According to DFT-r2SCAN, the (102) surface of IrOs2O6 (P42/mnm) has a surface energy of 2.03 J/m2. According to r2SCAN+rVV10 with HSE06 band edges, lithium in an interstitial position in 1T-titanium disulfide has a transition level above valence band (+1/0) of 0.62 eV and a transition level below conduction band (+1/0) of 0.00 eV. According to DFT-r2SCAN, MoRuP2 (P63/mmc) has an interband ε2 (0.5 eV) of 75, an interband ε2 (0.75 eV) of 44, an interband ε2 (1 eV) of 31, an interband ε2 (1.25 eV) of 17, an interband ε2 (1.5 eV) of 17 and an interband ε2 (2 eV) of 18. At the DFT (LDA) level, spinel MgTi2O4 (+1% (110) biaxial strain) shows a density of states within about 0.4 eV of the Fermi level of 0.577 states/eV per atom, an energy relative to the unstrained cell of 1.820 meV/atom and a mean in-plane stress, positive in tension of 2.724 GPa. According to DFT-r2SCAN, Y2Sc3In4 (Pnma) has a field gradient Vzz (Y) of 2.18 ×10²¹ V/m² and a field gradient's asymmetry (Y) of 0.91. At the r2SCAN+U level, La2FeInO6 (P21/c) shows a largest spin moment within a sphere of 4.01 μB and a best other order less best altermagnet of -1.1 meV per magnetic atom. At the DFT-r2SCAN level, Ti2MoCo6Ni3 (R3m) shows a states at the Fermi level of 0.50 per eV per atom. At the DFT-r2SCAN level, ordered Zr0.5Ti1.5Ni (C2/m) shows a mean Bader charge (Zr) of 1.21 e, a mean Bader charge (Ti) of 0.64 e and a mean Bader charge (Ni) of -1.57 e. According to DFT-r2SCAN, Ti4Ir7Si6 (Im-3m) has a nearest neighbours (Ir–Si) of 2.45 Å and a nearest neighbours (Ti–Ir) of 2.79 Å. According to DFT-r2SCAN, Si2CO6 (I41/amd) has a formation energy of -2.45 eV/atom. At the DFT-r2SCAN level, ScFePd6 (Fm-3m) shows an absorption of a small sphere in water (400 to 700 nm) of 12 μm²/μm³ and an absorption of a small sphere in water (700 to 1350 nm) of 4.6 μm²/μm³. At the DFT-r2SCAN level, ScPd6Cu5 (Cmmm) (remark: metallic, and in good metals electrons carry most of the heat) shows a bulk over shear modulus of 3.43, a longitudinal sound speed of 4.76 km/s, a transverse sound speed of 2.18 km/s, a mean sound speed of 2.46 km/s, a Debye temperature of 305 K and a minimum lattice thermal conductivity of 0.88 W/(m K). At the DFT-PBEsol level, the (100) surface of LaCuS2 (Pnma) (d_slab = 7.2 Å) shows a calculated band gap of 1.72 eV. According to r2SCAN+rVV10, KHC4O4F2 (Pbcm) has an energy above hull of 270 meV/atom, a cohesive energy of 5.18 eV/atom and a density of 2.26 g/cm³. According to DFT-r2SCAN, LaAgAl (Pnma) has a volume of 23.8 Å³/atom. According to DFT-r2SCAN, Pb(BF4)2 (C2/m) has a distance to the next valence band of 0.19 eV. According to PET-OMat-S (machine-learned potential), Cr4Mo (R-3m) has a bulk modulus of 212 GPa. According to DFT-r2SCAN, zinc nitrate (Pa-3) has a quadrupole coupling size (N) of 0.408 MHz, a highest NQR line (N) of 0.306 MHz, a field gradient Vzz (O) of 21.6 ×10²¹ V/m², a field gradient's asymmetry (O) of 0.63, a quadrupole coupling size (O) of 13.4 MHz and a highest NQR line (O) of 3.76 MHz. At the DFT-r2SCAN level, Cu6Au2Al (C2/m) shows a field gradient Vzz (Al) of 0.66 ×10²¹ V/m², a field gradient's asymmetry (Al) of 0.48, a quadrupole coupling size (Al) of 2.33 MHz and a highest NQR line (Al) of 0.670 MHz. According to DFT-r2SCAN, ZnGa2TeS3 (P1) has a largest Pockels coefficient of 5.40 pm/V, a largest n3r of 85.3 pm/V and a largest n3r over the permittivity along the field of 8.70 pm/V. According to HSEsol, Ba2TiSe4 (P21/m) has a formation energy of -1.91 eV/atom. At the r2SCAN+U level, Mg2SnVO6 (P1) shows an energy above hull of 52 meV/atom, a density of 4.97 g/cm³ and a formation energy with spin-orbit coupling of -2.524 eV/atom. According to r2SCAN+rVV10 with HSE06 band edges, hexagonal MnTe(0001) on top of trigonal La2O2Se(0001) has a valence offset (film less substrate) of -0.52 eV and a conduction offset (film less substrate) of -2.72 eV. At the r2SCAN+U+rVV10 level, MgNiI4 (P2/m) shows a calculated band gap of 1.87 eV. At the DFT-HSE06 level, C6H8NO3P (P21) shows a calculated least direct gap of 5.08 eV and a calculated band gap with spin-orbit coupling of 5.08 eV. At the r2SCAN+rVV10 with HSE06 band edges level, tetragonal PrSF(001) on top of tetragonal CuInSe2(110) (remark: 4f levels left out) shows a valence offset (film less substrate) of -1.62 eV and a conduction offset (film less substrate) of -0.285 eV. According to DFT-HSE06, Ag3RhF6 (C2/m) has an electronic permittivity of 3.20, a refractive index of 1.79, a birefringence of 0.056, a reflectance below the gap of 0.080 and an electronic polarisability of 13.9 Å³ per formula unit. At the r2SCAN+U and HSE06 level, MnIn2HfO6 (R3) shows a static dielectric constant of 14.5. At the DFT-r2SCAN level, LiCu2BP2O8(OH)2 (C2/c) shows an elastic constant (C44) of 52.2 GPa, an elastic constant (C55) of 56.1 GPa, an elastic constant (C66) of 38.9 GPa, an elastic constant (C15) of 31.7 GPa, an elastic constant (C25) of -1.8 GPa and an elastic constant (C35) of 19.9 GPa. At the DFT-r2SCAN level, Sc8Ge3Te4S (R-3m) shows a mean Bader charge (Sc) of 1.60 e, a mean Bader charge (Ge) of -1.97 e, a mean Bader charge (Te) of -1.33 e and a mean Bader charge (S) of -1.57 e. According to DFT-r2SCAN, ScGa(BO3)2 (R-3) has a vibrational free energy (50 K) of 102 meV/atom, a vibrational free energy (100 K) of 101 meV/atom, a vibrational free energy (200 K) of 96 meV/atom, a vibrational free energy (298 K) of 86 meV/atom, a vibrational free energy (600 K) of 24 meV/atom and a vibrational free energy (1000 K) of -107 meV/atom. At the MACE-MPA-0+D3(BJ) (machine-learned potential) level, a sheet of In2SeS (Pmn21) (3 layers) shows a cleavage energy of 0.31 J/m2.